First-principles data

Formula & Space group & System & lab value & Theory & Remark & Result \\
\hline
strontium silver chromium selenide (SrAgCrSe$_3$) & P2$_1$/m, No. 11 & Cu$_{Ag}$ defect, substitution level 1/4 & - & HSE06 hybrid DFT & - & calculated widest gap near the Fermi level 0.944 eV; calculated gap between filled and empty levels 0.944 eV; net spin moment of the cell 12 μB; largest spin moment on one atom 3.210 μB \\
indium gallium sulfide (In$_4$GaS$_6$) & Cc, No. 9 & - & - & r2SCAN+rVV10 & - & mean Bader basin volume (In) 21.4 Å³; mean Bader basin volume (Ga) 12.3 Å³; mean Bader basin volume (S) 30.1 Å³ \\
TiN(001) on AlF3(11−20) (rhombohedral trifluoride structure) & - & - & - & r2SCAN+rVV10 & this method failed a lab check: a work of adhesion's change between two substrates & work of separation 0.520 J/m²; work of adhesion (at most twice the metal's surface energy) 0.523 J/m²; contact angle 135 degrees \\
manganese selenide (MnSe) & R$\bar{3}$m, No. 166 & - & MnSe (Fm-3m): refractive index = 2.83 (long-wavelength limit, n infinity); MnSe (α, Fm-3m): electronic permittivity = 8 (between 0.1 and 1.0 eV, infrared reflectivity dispersion analysis) & r2SCAN shifted to the HSE06 gap & - & refractive index at long wavelengths 2.87; electronic permittivity 8.22; refractive index at 589 nm 3.15; birefringence at long wavelengths 0.017; birefringence at 589 nm 0.008; onset of direct absorption at 1 per μm 2.84 eV \\
ScZr$_2$Ga$_9$ intermetallic & P4/mmm, No. 123 & - & - & r2SCAN meta-GGA & - & energy of formation -0.50 eV per atom \\
thallium lead neptunium chloride (TlPb$_2$NpCl$_8$) & Pmmm, No. 47 & - & - & r2SCAN+rVV10 & - & energy above hull 57 meV/atom; cohesive energy 3.73 eV/atom; density 5.54 g/cm³; formation energy with spin-orbit coupling -1.637 eV/atom \\
FeCoIr$_3$ intermetallic & R3m, No. 160 & - & - & r2SCAN meta-GGA & - & resistivity times mean free path along worst axis 16.3 ×10⁻¹⁶ Ω m²; spin polarisation of current 3 % \\
calcium niobium oxide (Ca$_2$Nb$_2$O$_7$) & Fd$\bar{3}$m, No. 227 & Lu$_{Nb}$ defect, substitution level 1/8 & - & r2SCAN meta-GGA & doubtful & net spin moment of the cell 1.892 μB; largest spin moment on one atom 0.354 μB \\
ScNi5Ga7 & C2 & neutral Ni vacancy (next to 6 Ga and 4 Ni), 26-atom cell, from the pure elements & - & HSE06 hybrid DFT & doubtful: it includes the strain energy of another functional's geometry & defect formation energy 1.56 eV \\
LaBi(100) on top of rhombohedral MoS$_2$(0001) & - & - & - & r2SCAN+rVV10 with HSE06 band edges & this method failed a lab check: a barrier's change between two metals on one substrate & electron barrier 0.295 eV; hole barrier 1.12 eV \\
silver bismuth sulfide (AgBiS$_2$) & R$\bar{3}$m, No. 166 & - & - & r2SCAN+rVV10 & - & electron mass (in the ab plane) 0.21 m_e; electron mass (along c) 3.0 m_e \\
Sc$_6$Os$_6$InGa$_{16}$ intermetallic & Fm$\bar{3}$m, No. 225 & - & - & r2SCAN meta-GGA & - & shear modulus 66 GPa; Young's modulus 169 GPa \\
copper titanium selenide (Cu$_4$TiSe$_4$) & I$\bar{4}$2m, No. 121 & - & - & r2SCAN meta-GGA & signs depend on the cell's orientation & piezoelectric strain coefficient (d14) 4.0 pC/N; piezoelectric strain coefficient (d36) 0.5 pC/N \\
K3Na3Ni4O8 & P1 & - & - & r2SCAN+U & - & energy above competing phases 33 meV/atom \\
lanthanum molybdenum boride (LaMo$_2$B$_6$) & Immm, No. 71 & - & - & r2SCAN meta-GGA & - & interband ε2 (3 eV) 10; interband ε2 (5 eV) 11 \\
holmium bismuth oxide (HoBiO$_3$) & R3c, No. 161 & (11$\bar{2}$0) slab & - & r2SCAN meta-GGA & perhaps lowered by a distortion & surface energy 0.93 J/m² \\
La2TeSeCl2 & Pmm2 & - & - & r2SCAN meta-GGA & doubtful: it includes the strain energy of another functional's geometry & energy of mixing from LaSeCl and LaTeCl in the Pmmn structure 29.36 meV/atom \\
bismuth rhodium telluride (BiRhTe) & P2$_1$3, No. 198 & - & - & r2SCAN meta-GGA & - & electrons per atom (filled shells, Te 5s) 1.8; band centre from the valence band top (filled shells, Te 5s) -11.72 eV; electrons per atom (filled shells, Te 5p) 4.1; band centre from the valence band top (filled shells, Te 5p) -3.52 eV \\
C10H10Cl4MnN2 & C2/c & (110) surface, ending in HCl over Mn & - & r2SCAN+rVV10 & - & surface energy 0.30 J/m² \\
rubidium indium bismuth bromide (Rb$_2$InBiBr$_6$) & R3, No. 146 & - & - & DFT (PBEsol) & - & energy of formation -1.28 eV per atom \\
Ho$_2$Zn(SO$_4$)$_2$(TeO$_3$)$_2$ (001) surface & P$\bar{1}$, No. 2 & terminated by Ho over O & - & r2SCAN meta-GGA & - & surface energy 0.76 J/m² \\
Ba$_2$(C$_2$HO$_4$)$_2$(C$_2$O$_4$)·2H$_2$O & P2$_1$/c, No. 14 & - & - & r2SCAN+rVV10 & - & elastic constant (C11) 69.2 GPa; elastic constant (C12) 20.7 GPa; elastic constant (C13) 14.5 GPa; elastic constant (C22) 64.6 GPa; elastic constant (C23) 22.9 GPa; elastic constant (C33) 47.5 GPa \\
platinum tin oxide (Pt$_2$SnO$_6$) & C2/m, No. 12 & T = 600 K & - & r2SCAN+rVV10 & - & frequency below which heat is carried in 100 nm grains (50%) 136 cm-1; frequency below which heat is carried in 100 nm grains (90%) 229 cm-1 \\
LaIrNi intermetallic & P$\bar{6}$m2, No. 187 & - & - & GAM & - & lowest optical phonon at the zone centre (negative if imaginary) 90.79 cm⁻¹ \\